r2SCAN+rVV10 gives monoclinic RbThSe₂F (P2₁/m, #11) a rubidium 4p occupation number per atom of 6.0, a rubidium 4p band centre (filled states only, valence band top at zero) of -9.54 eV, a thorium 6d occupation number per atom of 2.0, a thorium 6d band centre (filled states only, valence band top at zero) of -2.69 eV, a thorium 5f occupation number per atom of 0.6 and a thorium 5f band centre (filled states only, valence band top at zero) of -1.26 eV.
r2SCAN+rVV10 gives a (112̄0) slab of hexagonal Cr₂VTe₃ (P6₃/mcm, #193) a work function of 4.79 eV.
DFT-HSE06 predicts that the (11-20) surface of HgGa4P4Se (R3m) (ending in HgGa4P4Se over HgGa4P4Se, from the bulk band edges) has a surface IP of 5.41 eV.
DFT-r2SCAN predicts that a (112̄1) slab of hexagonal HfRhGa (P6̄2m, #189) (terminated by 2 Rh, with 2 Hf beneath) has a work function of 4.21 eV.
PET-MAD-S 1.6 (machine-learned potential) gives rhombohedral Sc₂GeTe (R3̄m, #166) a ΔEf of -1.20 eV/atom.
DFT-PBEsol predicts that a (010) slab of roterbärite (CuPdBiSe₃) (7.9 Å thick film) has a surface electron affinity (EA) of 5.08 eV.
PET-OMAD-S (machine-learned potential) gives Ca2Ga3Si (Cm) an arithmetic mean of the Voigt and Reuss shear moduli of 25.79 GPa, a polycrystalline Young's modulus (Hill) of 66.76 GPa, a Voigt-Reuss-Hill Poisson ratio ν_VRH of 0.294, a polycrystalline longitudinal sound velocity of 4.492 km/s, a vt (polycrystal) of 2.425 km/s and a θD from the mean sound velocity of 296.8 K.
DFT-PBEsol predicts that cubic ordered Sc₀.₇₅In₀.₂₅N (Pm3̄m, #221) ((001) in-plane biaxial strain of +1%) has an energy difference ΔE with respect to the unstrained lattice of 2.715 meV atom⁻¹ and a ⟨σ∥⟩ (tension positive) of 3.877 GPa.
DFT-r2SCAN gives BaPtGe3 (I4mm) a dimensionless electron–phonon coupling (EPC) strength λ of 0.40, a share of the total EPC constant due to the three lowest-frequency phonon branches of 23 %, a critical temperature for superconductivity of 0.27 K, an anisotropic superconducting transition temperature of 0.28 K, a McMillan Tc of 0.31 K and a superconducting transition temperature from the Allen–Dynes formula of 0.31 K.
r2SCAN shifted to the HSE06 gap gives tetragonal AlTiNbO₆ (P4₂nm, #102) a direct optical absorption onset E_onset at 1 μm⁻¹ of 4.21 eV, a computed blueshift of the absorption onset from the bandgap of 0.72 eV, a direct optical absorption onset E_onset at 10 μm⁻¹ of 4.36 eV, a linear absorption coefficient (direct transitions, 589 nm) of 0.00 per μm and an ideal solar cell efficiency for a 0.5 μm thick absorber with direct absorption only of 0.1 %.
DFT-r2SCAN gives tetragonal Ba₃Bi₂O₇ (I4/mmm, #139) a Vzz(Bi) of -10.3 ×10²¹ V/m², an EFG asymmetry (Bi) of 0.00, a modulus of the bismuth nuclear quadrupole coupling e²Qq/h of 105 MHz and a highest pure quadrupole resonance frequency of bismuth of 17.6 MHz.
DFT-r2SCAN gives the point defect Cᵢ in full-Heusler Fe₂TaAl (Fm3̄m, #225) (remark: may include the filling of a band) a binding energy Eb of one inserted C atom of -2.62 eV.